Computed values

At the HSE06 + spin-orbit coupling level, p-type conduction in La2MgSnO6 (space group No. 148) shows a S (600 K, doping 1e+18 cm⁻³) of 823 uV/K, a S (600 K, doping 1e+19 cm⁻³) of 624 uV/K, a S (600 K, doping 1e+20 cm⁻³) of 426 uV/K and a S (600 K, doping 1e+21 cm⁻³) of 229 uV/K.
At the r2SCAN + spin-orbit coupling level, p-type conduction in Cs2Al2O(AsO4)2 (space group No. 2) (remark: The holes are so heavy that they may hop rather than move in bands, which the calculation assumes) shows a S (600 K, doping 1e+18 cm⁻³) of 838 uV/K, a S (600 K, doping 1e+19 cm⁻³) of 639 uV/K, a S (600 K, doping 1e+20 cm⁻³) of 441 uV/K and a S (600 K, doping 1e+21 cm⁻³) of 243 uV/K.
According to HSE06 + spin-orbit coupling, electrons as charge carriers in GeIr2Se5 (space group No. 10) has a S (600 K, doping 1e+18 cm⁻³) of -611 uV/K, a S (600 K, doping 1e+19 cm⁻³) of -413 uV/K, a S (600 K, doping 1e+20 cm⁻³) of -218 uV/K and a S (600 K, doping 1e+21 cm⁻³) of -70 uV/K.
At the r2SCAN + spin-orbit coupling level, electrons in CaZnSn (space group P63mc) (remark: The undoped crystal's own electrons and holes change the coefficient by 10 μV/K or more up to 10²⁰ per cm³ at 300 K, up to 10²¹ at 600 K and up to 10²¹ at 900 K, and the second set's often at heavier doping and lower temperature too. Those values hang on the overlap, and on giving electrons and holes the same relaxation time. r2SCAN can close a real gap) shows a S (600 K, doping 1e+18 cm⁻³) of -30 uV/K, a S (600 K, doping 1e+19 cm⁻³) of -30 uV/K, a S (600 K, doping 1e+20 cm⁻³) of -35 uV/K and a S (600 K, doping 1e+21 cm⁻³) of -45 uV/K.
At the r2SCAN + spin-orbit coupling level, p-type conduction in scandium zirconate (Sc4Zr3O12) (space group No. 1) (remark: The holes are so heavy that they may hop rather than move in bands, which the calculation assumes) shows a S (600 K, doping 1e+18 cm⁻³) of 782 uV/K, a S (600 K, doping 1e+19 cm⁻³) of 584 uV/K, a S (600 K, doping 1e+20 cm⁻³) of 386 uV/K and a S (600 K, doping 1e+21 cm⁻³) of 187 uV/K.
At the r2SCAN + spin-orbit coupling level, electrons as charge carriers in ordered Mg0.5Hg0.25Zn0.25S (space group No. 121) shows a S (600 K, doping 1e+18 cm⁻³) of -398 uV/K, a S (600 K, doping 1e+19 cm⁻³) of -208 uV/K and a S (600 K, doping 1e+20 cm⁻³) of -70 uV/K.
At the r2SCAN + spin-orbit coupling level, p-type conduction in delafossite CuNbN2 (remark: The undoped crystal's own electrons and holes change the coefficient by 10 μV/K or more up to 10¹⁸ per cm³ at 600 K and up to 10¹⁹ at 900 K, and the second set's often at heavier doping and lower temperature too. Those values hang on the gap, and on giving electrons and holes the same relaxation time. r2SCAN usually makes a gap too narrow. HSE06 gives these bands a gap of 1.12 eV) shows a S (600 K, doping 1e+18 cm⁻³) of 274 uV/K, a S (600 K, doping 1e+19 cm⁻³) of 304 uV/K, a S (600 K, doping 1e+20 cm⁻³) of 167 uV/K and a S (600 K, doping 1e+21 cm⁻³) of 128 uV/K.
At the HSE06 + spin-orbit coupling level, p-type conduction in strontium orthogermanate (Sr2GeO4) (space group No. 14) (remark: The holes are so heavy that they may hop rather than move in bands, which the calculation assumes) shows a S (600 K, doping 1e+18 cm⁻³) of 804 uV/K, a S (600 K, doping 1e+19 cm⁻³) of 605 uV/K, a S (600 K, doping 1e+20 cm⁻³) of 407 uV/K and a S (600 K, doping 1e+21 cm⁻³) of 204 uV/K.
At the r2SCAN + spin-orbit coupling level, p-type conduction in lanthanum oxyhydride (LaHO) (space group No. 129) shows a S (600 K, doping 1e+18 cm⁻³) of 591 uV/K, a S (600 K, doping 1e+19 cm⁻³) of 394 uV/K and a S (600 K, doping 1e+20 cm⁻³) of 206 uV/K.
At the r2SCAN + spin-orbit coupling level, electrons as charge carriers in Y4Te3S4 (space group No. 12) shows a S (600 K, doping 1e+18 cm⁻³) of -678 uV/K, a S (600 K, doping 1e+19 cm⁻³) of -480 uV/K, a S (600 K, doping 1e+20 cm⁻³) of -287 uV/K and a S (600 K, doping 1e+21 cm⁻³) of -94 uV/K.
According to DFT-HSE06, electrons as charge carriers in thulium aluminum borate (TmAl3(BO3)4) (space group No. 155) has a S (600 K, doping 1e+18 cm⁻³) of -739 uV/K, a S (600 K, doping 1e+19 cm⁻³) of -540 uV/K, a S (600 K, doping 1e+20 cm⁻³) of -343 uV/K and a S (600 K, doping 1e+21 cm⁻³) of -150 uV/K.
At the r2SCAN + spin-orbit coupling level, p-type conduction in epsilon-indium monoselenide (remark: The undoped crystal's own electrons and holes change the coefficient by 10 μV/K or more up to 10¹⁸ per cm³ at 900 K, and the second set's often at heavier doping and lower temperature too. Those values hang on the gap, and on giving electrons and holes the same relaxation time. r2SCAN usually makes a gap too narrow. HSE06 gives these bands a gap of 1.13 eV) shows a S (600 K, doping 1e+18 cm⁻³) of 511 uV/K, a S (600 K, doping 1e+19 cm⁻³) of 316 uV/K and a S (600 K, doping 1e+20 cm⁻³) of 137 uV/K.